Calculated properties

formula  symmetry  system  theory  remark  result
HfPd(110) surface  Pm$\bar{3}$m, #221  -  DFT-LDA  -  work function Φ 4.12 eV
ordered CdTe$_{0.25}$S$_{0.75}$  R3m, #160  -  r2SCAN meta-GGA  -  bulk modulus B$_0$ 53 GPa
MgS$_2$O$_6$·6H$_2$O  P$\bar{1}$, #2  -  r2SCAN meta-GGA  -  r2SCAN band gap without spin-orbit coupling 6.25 eV
BaMg$_2$Bi$_2$  Fddd, #70  -  HSE06 hybrid DFT  -  theoretical bandgap energy 0.76 eV
SrMgGe  Pnma, #62  -  r2SCAN meta-GGA  -  elastic tensor component C$_{11}$ 103 GPa; elastic tensor component C$_{12}$ 16.8 GPa; elastic tensor component C$_{13}$ 20.3 GPa; elastic tensor component C$_{22}$ 103 GPa; elastic tensor component C$_{23}$ 34.1 GPa; elastic tensor component C$_{33}$ 56.7 GPa
Ni5Pt6Ga  Immm  -  r2SCAN meta-GGA  -  number of 4p electrons per gallium atom in filled states 2.4; mean energy of the filled gallium 4p states measured from the Fermi level -4.84 eV
Pt$_2$InSe$_3$  P$\bar{3}$m1, #164  -  r2SCAN meta-GGA  -  magnetization M 0.00 μB/atom
Cr$_3$Al$_2$B$_2$  Cmmm, #65  +2% biaxial strain in the (001) plane  PET-OMat-S (machine-learned potential)  not the ground state  volume 11.1 A^3/atom
ordered Sr$_{0.25}$Ca$_{0.75}$Te  Cmmm, #65  Li replacing Ca, site 4f at 0.25 0.25 0.5  HSE06 hybrid DFT  further charges may be stable  (-1/0) CTL above the VBM 0.05 eV; (-1/0) CTL below the CBM 2.26 eV
NaTlF$_2$  P4/nmm, #129  -  HSE06 hybrid DFT  -  theoretical bandgap energy 3.95 eV
wurtz-stannite Cu$_2$MgSiS$_4$  -  Er replacing Cu, in the growth that favours it most  r2SCAN with HSE06 band edges  -  energy of formation for net charge +2 with the electron chemical potential at the VBM 0.93 eV; energy of formation for net charge +1 with the electron chemical potential at the VBM 2.81 eV; energy of formation for net charge 0 with the electron chemical potential at the VBM 4.37 eV; energy of formation for net charge -1 with the electron chemical potential at the VBM 7.14 eV; energy of formation for net charge -2 with the electron chemical potential at the VBM 9.56 eV; energy of formation for net charge -3 with the electron chemical potential at the VBM 13.22 eV
Rh$_2$Al  Cmcm, #63  -  r2SCAN meta-GGA  -  shear modulus μ 84.0 GPa; elastic modulus 224 GPa; Poisson's ratio σ 0.33; ρ 9.55 g/cm3; B 226 GPa; universal elastic anisotropy index 1.3
HgZn$_2$Se$_3$(010) surface  Cc, #9  top layer HgZnSe, then Se, from the bulk band edges  r2SCAN+rVV10  -  surface electron affinity χ 4.97 eV
Ti$_2$FeB$_2$  P4/mbm, #127  -  r2SCAN meta-GGA  -  largest on-site spin moment (sphere-integrated) 0.85 μB; min E(other magnetic orders) − min E(altermagnetic orders) -0.7 meV per magnetic atom
diamond (carbon)  -  complex formed by a C self-interstitial and a substitutional Mg atom  HSE06 hybrid DFT  -  association energy (isolated defects minus complex) for Fermi level at the conduction band minimum 1.57 eV
NaDyNiWO$_6$  P2$_1$, #4  -  r2SCAN+U and HSE06  -  high-frequency relative permittivity 4.29; ionic permittivity 11.2; refr. index 2.07; n$_{max}$ − n$_{min}$ 0.060; optical reflectivity at photon energies below E$_g$ 0.122; electronic polarizability 14.1 Å³ per formula unit
YRhPtAu  Pmmm, #47  -  r2SCAN meta-GGA  -  interband ε$_2$ averaged over 800–2500 nm 19
C14H28N2O6  P-1  -  r2SCAN+rVV10  -  density of states effective mass for electrons 17 mₑ; CB effective density of states at 300 K 1.8e+21 per cm³; gap to the next-higher conduction band 0.12 eV; effective mass of holes 5.1 mₑ; m$_h$* (DOS) 8.3 mₑ; N$_v$ at 300 K 6e+20 per cm³
Nb$_4$TaMo  P$\bar{3}$m1, #164  -  MACE-MPA-0 (machine-learned potential)  without LO-TO splitting  highest-frequency Γ mode without LO–TO splitting 225 cm⁻¹
GaGeO$_3$  P$\bar{3}$1m, #162  -2.4% uniaxial strain along [11-20]  DFT-LDA  -  ΔE vs. the undeformed cell 5.011 meV per atom; applied uniaxial stress (σ > 0 for tension) -5.453 GPa
Ca$_2$SiGeO$_6$  Fm$\bar{3}$m, #225  -  r2SCAN meta-GGA  -  bulk modulus B$_0$ 224 GPa
FrCrVF$_6$  Imma, #74  -  r2SCAN+U  -  DOS(E$_F$) (with SOC) 0.16 per eV per atom
Mn$_5$(AsO$_4$)$_3$Cl  P6$_3$/m, #176  -  r2SCAN+U  -  m$_e$* in the ab plane 0.38 mₑ; electron effective mass m$_e$* along the c direction 0.43 mₑ
CdI2-type cobalt(II) iodide  -  -  r2SCAN+U+rVV10  -  number of 3d electrons per cobalt atom in filled states 7.3; centroid of the occupied Co 3d PDOS (E$_{VBM}$ = 0) -3.91 eV; number of 5p electrons per iodine atom in filled states 5.4; centroid of the occupied I 5p PDOS (E$_{VBM}$ = 0) -1.98 eV
FePdNi$_2$B$_2$  Fmm2, #42  -  HSE06 hybrid DFT  not the ground state  volume 9.8 A^3/atom
Mn$_2$Co$_2$Ni$_2$InAl  P$\bar{4}$m2, #115  -  r2SCAN + SOC  -  spin magnetization 1.17 T
SnGe3Se3Te  Pm  -  r2SCAN meta-GGA  -  theoretical bandgap energy 0.75 eV
Fr$_2$SiCl$_6$  Fm$\bar{3}$m, #225  -  r2SCAN+rVV10  -  energy separation between the two highest valence bands 0.00 eV
Ba$_8$MgAu$_2$  C2/m, #12  -  r2SCAN meta-GGA  -  number of 5p electrons per barium atom in filled states 6.0; mean energy of the filled barium 5p states measured from the Fermi level -14.61 eV; number of 5d electrons per gold atom in filled states 9.8; mean energy of the filled gold 5d states measured from the Fermi level -4.61 eV
CuPtSe$_4$  C2/m, #12  -  r2SCAN+rVV10  -  real dielectric function ε$_1$(633 nm) -9.1; ε$_2$ at 633 nm 24
ZrTaNi$_6$  P$\bar{6}$m2, #187  -  r2SCAN meta-GGA  metallic, and in good metals electrons carry most of the heat  ratio of bulk to shear moduli (K/G) 2.41; longitudinal speed of sound 5.67 km s⁻¹; speed of sound (transverse waves) 2.93 km s⁻¹; average speed of sound 3.28 km s⁻¹; characteristic Debye temperature Θ 423 K; minimum lattice contribution to the thermal conductivity 1.2 W m⁻¹ K⁻¹
KInO2  P63/mmc  -  PET-OMAD-S (machine-learned potential)  -  softest optical mode frequency at q = 0 (negative if unstable) 52.45 cm⁻¹; orientation-averaged phonon thermal conductivity at 300 K 8.141 W m⁻¹ K⁻¹; κ$_{lat}$ ⊥ c at 300 K 10.20 W m⁻¹ K⁻¹; lattice contribution to the c-axis thermal conductivity at 300 K 4.025 W m⁻¹ K⁻¹; mean phonon thermal conductivity κ$_{ph}$ at 300 K, excluding phonon-isotope scattering 8.183 W m⁻¹ K⁻¹